La₂Cu₃Zn₆ (No. 189) / r2SCAN / heat of formation -0.2 eV atom⁻¹
Sc₄TiTa₂N₈ (No. 12) / r2SCAN / heat of formation -1.8 eV atom⁻¹
SrCaMgGa (No. 216) / r2SCAN / heat of formation -0.2 eV atom⁻¹
La₅Co₃ (No. 2) / r2SCAN / heat of formation 0.0 eV atom⁻¹
La₂Ga₂Al₅ (No. 123) / r2SCAN / heat of formation -0.4 eV atom⁻¹
Co₂MnGe₀.₅Sn₀.₅ (No. 225), disordered solid solution / r2SCAN / heat of formation -0.2 eV atom⁻¹
ScAsTe (P4/nmm) / AM05 / heat of formation -1.0 eV atom⁻¹
RbLuSe2 (R-3m) / vdW-DF / heat of formation -1.9 eV atom⁻¹